DFT results

1. W (No. 229): PBEsol unit cell volume (2 atoms) 31.41 Å³
2. ordered Zn₀.₂₅Cd₀.₇₅S (No. 221): HSE06 volume of the conventional unit cell 155.4 Å³, number of atoms in the cell 8
3. bcc Ag: PBE cell volume V (2 atoms) 35.99 Å³, volume per atom 17.99 Å³
4. GaB5N3P3 (Cm): r2SCAN conventional cell volume 237.3 Å³, number of formula units Z 2
5. rutile SnO₂ (No. 136): PET-MAD-S 1.6 (machine-learned potential) cell volume V (6 atoms) 72.50 Å³
6. BeInAl₂AsSe₄ (No. 1): r²SCAN+rVV10 unit-cell volume (Z = 1) 212.3 Å³
7. AgCdScI6 (P1): r²SCAN+rVV10 cell volume (9 atoms) 324.4 Å³
8. Ti5Co4Al (P4/mmm): EAM (force field) (remark: doubtful: it relaxed to a cell whose proportions differ from the given one's by over 8%) unit-cell volume (10 atoms) 148.1 Å³, volume per atom 14.81 Å³
9. TiNiSnS₃ (No. 11): r²SCAN+rVV10 cell volume V 222.5 Å³, number of atoms in the cell 12
10. rock-salt TlBr (No. 225): CHGNet 0.3.0 (machine-learned potential) unit-cell volume (Z = 4) 312.5 Å³, volume per atom 39.07 Å³
11. Ag₂Ti₂SiGe (No. 31): r2SCAN unit cell volume 194.6 Å³, number of atoms in the cell 12
12. Cu₂VO₅ (No. 2): r2SCAN unit cell volume (16 atoms) 189.8 Å³
13. LiCu₂Ge (No. 225): LDA unit cell volume (Z = 4) 189.7 Å³
14. ordered Bi₂Te₂.₅S₀.₅ (No. 8): rev-vdW-DF2 volume of the conventional unit cell (20 atoms) 670.4 Å³, volume per atom 33.52 Å³
15. YN (No. 194): r²SCAN+SOC unit cell volume (Z = 2) 68.58 Å³
16. BaSrMo₂O₆ (No. 123): PBEsol volume of the conventional unit cell 126.8 Å³, number of atoms in the cell 10, volume per atom 12.68 Å³